SrPb(BO3)2 in R-3, #148 / r²SCAN / ΔHf -2.34 eV/atom
Pt4In in Imma / TASK / computed Eg 0.00 eV
Na2AmO3 in C2/c, #15 / r²SCAN / average volume per atom 13.8 Å³/atom
Li2BaSiSe4 in I-42m, #121 / r²SCAN+rVV10 shifted to the HSE06 gap / E_onset (direct absorption, α = 1/μm) 4.03 eV / computed excess of the optical onset over the energy gap 1.21 eV / E_onset (direct absorption, α = 10/μm) 4.43 eV / direct-transition absorption coefficient α(589 nm) 0.00 per μm / maximum theoretical PV efficiency for a 0.5-micrometer-thick absorber (direct absorption only) 0.5 %
Ba3P2S8 in P-3m1, #164 / r²SCAN + spin-orbit coupling / band gap Eg including spin-orbit coupling (r2SCAN) 2.33 eV
Zr3V4Fe2 in P-1, #2 / GGA-PBEsol / average volume per atom 15.1 Å³/atom
MgAlCrS4 in Imma / r²SCAN / ratio of bulk to shear moduli (K/G) 2.27 / longitudinal sound velocity 6.90 km/s / transverse acoustic velocity 3.64 km/s / average sound speed v_avg 4.06 km/s / ΘD 455 K / theoretical minimum κL 1.1 W/(m K)
TiSi2AsPS2 in Pnma, #62 / r²SCAN / shear modulus 19 GPa / elastic modulus (E) 46 GPa
bulk Janus 2H-MoSeS, S self-interstitial (S_i), growth conditions giving the lowest defect formation energy / r²SCAN+rVV10 with HSE06 band edges (remark: further charges may be stable) / formation energy at the VBM for charge state 0 3.45 eV / formation energy at the VBM for charge state -1 5.03 eV / formation energy at the VBM for charge state -2 5.99 eV
Hf2TiC2 in Pmmn, #59 / r²SCAN / plasma frequency 2.20 eV / √⟨v_F²⟩ 2.65 ×10⁵ m/s / figure of merit ρ0λ 31.4 ×10⁻¹⁶ Ω m² / minimum plasma frequency 0.88 eV / highest plasma frequency ωp in any direction 2.94 eV / electrical resistivity times electron mean free path (ρ·λ) for transport along the best axis 19.2 ×10⁻¹⁶ Ω m²
Mn5B3 in I4/mcm / r²SCAN / mean imaginary dielectric constant ε₂ due to interband transitions at wavelengths of 800 to 2500 nm 44
MgHg2ZnS4 in I-42m, #121 / GGA-PBEsol (remark: doubtful) / mean high-frequency relative permittivity 7.299 / long-wavelength refractive index n∞ averaged over polarisation directions 2.702
4H-SiC in P63mc, #186, migration of the N interstitial, q = -1 / HSE06 / migration barrier in the (0 0 1) plane 2.68 eV
PbSnF6 in R-3, #148 / r²SCAN + spin-orbit coupling / valence-band spin splitting 0.00 meV / spin-splitting parameter α of the valence band 0.00 eV Å / CB spin splitting 0.00 meV / SOC-induced spin-splitting parameter α (conduction band) 0.00 eV Å
BaPd2Ga5 in Immm, #71 / r²SCAN / ΔHf -0.57 eV/atom
CuC2N3 in Cmcm, interstitial H, in the growth that favours it most / r²SCAN+rVV10 with HSE06 band edges / formation energy at the VBM for charge state +1 0.26 eV / formation energy at the VBM for charge state 0 1.24 eV / formation energy at the VBM for charge state -1 3.10 eV
V2Ir3Zn in P4/mmm, #123 / r²SCAN / shear modulus 124 GPa / elastic modulus (E) 320 GPa / Poisson ratio (ν) 0.29 / ρ_calc 15 g cm⁻³ / bulk modulus 254 GPa / universal elastic anisotropy index 0.45
Sr2Cu3AuSb4 in P-4m2 / r²SCAN / imaginary part of the dielectric constant due to interband transitions at 0.5 eV 46 / imaginary part of the dielectric constant due to interband transitions at 0.75 eV 23 / imaginary part of the dielectric constant due to interband transitions at 1 eV 14 / imaginary part of the dielectric constant due to interband transitions at 1.25 eV 6.2 / imaginary part of the dielectric constant due to interband transitions at 1.5 eV 5.0 / imaginary part of the dielectric constant due to interband transitions at 2 eV 10
In3Al3P2Sb4 in P3m1, #156, at 3 GPa / r²SCAN / dilatation ΔV/V -4.734 %
Bi5Cu2O12 in C2/m, #12 / r²SCAN / 44 component of the elastic stiffness tensor in Voigt notation 52.1 GPa / 55 component of the elastic stiffness tensor in Voigt notation 37.9 GPa / 66 component of the elastic stiffness tensor in Voigt notation 57.2 GPa / 15 component of the elastic stiffness tensor in Voigt notation 12.3 GPa / 25 component of the elastic stiffness tensor in Voigt notation -4.7 GPa / 35 component of the elastic stiffness tensor in Voigt notation -19.8 GPa
Zr4Mo2In3C3 in C2/c, #15 / r²SCAN / ΔHf -0.60 eV/atom
Ba2Ag4Ga3Ge in P-4m2 / r²SCAN / product of resistivity and electron mean free path along the least favourable axis 44.3 ×10⁻¹⁶ Ω m²
BaNiAl in P213, #198 / r²SCAN / electric field gradient Vzz at Ba -1.72 ×10²¹ V/m² / EFG asymmetry parameter η at the Ba site 0.00 / unsigned quadrupole coupling constant (QCC) of Ba 9.79 MHz / maximum barium nuclear quadrupole resonance (NQR) frequency 4.90 MHz / electric field gradient Vzz at Ni 4.00 ×10²¹ V/m² / EFG asymmetry parameter η at the Ni site 0.00
Cu2MgRh4S8 in R-3m, #166, free holes / r²SCAN + spin-orbit coupling (remark: The undoped crystal's own electrons and holes change the coefficient by 10 μV/K or more up to 10¹⁸ per cm³ at 300 K, up to 10²⁰ at 600 K and up to 10²¹ at 900 K, and the second set's often at heavier doping and lower temperature too. Those values, of which some even have their sign reversed, hang on the gap, and on giving electrons and holes the same relaxation time. r2SCAN usually makes a gap too narrow. HSE06 gives these bands a gap of 0.98 eV) / thermopower at 300 K for a doping level of 1e+18 cm⁻³ 575 μV K⁻¹ / thermopower at 300 K for a doping level of 1e+19 cm⁻³ 513 μV K⁻¹ / thermopower at 300 K for a doping level of 1e+20 cm⁻³ 316 μV K⁻¹ / thermopower at 300 K for a doping level of 1e+21 cm⁻³ 121 μV K⁻¹